Calculated properties

With r2SCAN+rVV10, we obtain for Al6Si6B7N7Se6 [P3] a unit cell volume of 559.0 Å³, a number of formula units Z of 1 and a volume per atom of 17.47 Å³. With r²SCAN, we obtain for LaAgSi [P-62m] a unit cell volume of 206.4 Å³ and a number of atoms in the cell of 9. Calculations on Hg5Mn2 [P4/mbm, tetragonal] with r²SCAN yield a unit cell volume (14 atoms) of 294.6 Å³. Calculations on TiAg2MgSe4 [I-4, tetragonal] with MACE-MPA-0 (machine-learned potential) yield a unit cell volume (16 atoms) of 435.4 Å³. Calculations on Hf3N4 [Fd-3m, cubic] with GGA-PBE yield a unit cell volume of 751.0 Å³, a number of atoms in the cell of 56 and a volume per atom of 13.41 Å³. Calculations on GaPtSi2 [R-3m, rhombohedral] with r²SCAN yield a unit cell volume (hexagonal axes) of 1286 Å³ and a number of formula units Z of 18. Calculations on TmEr3K4Te8 [R-3m, rhombohedral] with r2SCAN+rVV10 yield a unit cell volume (hexagonal axes, Z = 3) of 1641 Å³. Calculations on ordered Cs0.5Rb0.25K0.25CdSb [C2/m, monoclinic] with PET-OMat-S (machine-learned potential) yield a unit cell volume (24 atoms) of 964.2 Å³. With GGA-PBEsol, we obtain for MnPt4Ni5 [P4/m] a unit cell volume (10 atoms) of 125.7 Å³ and a volume per atom of 12.57 Å³. With TPSS, we obtain for VLaO3 [Pm-3m, cubic] (remark: not the ground state; doubtful) a unit cell volume of 59.62 Å³ and a number of atoms in the cell of 5. Calculations on CdS [P4_2/mnm, tetragonal] with Stillinger-Weber (force field) yield a unit cell volume of 218.5 Å³ and a number of formula units Z of 4. With GGA-PBEsol, we obtain for VTaC2 [P-6m2, hexagonal] a unit cell volume (4 atoms) of 40.88 Å³ and a volume per atom of 10.22 Å³. With r²SCAN, we obtain for In6Ag4Sr [P-6m2, hexagonal] a unit cell volume (11 atoms) of 258.1 Å³. Calculations on olivine-type Mg2GeSe4 with r2SCAN+rVV10 yield a unit cell volume of 662.5 Å³ and a number of atoms in the cell of 28. With TM, we obtain for B2 AlRu [Pm-3m, cubic] a unit cell volume (2 atoms) of 26.43 Å³. With PET-OMAD-S (machine-learned potential), we obtain for PdTe [Fm-3m, cubic] a unit cell volume (Z = 4) of 168.0 Å³.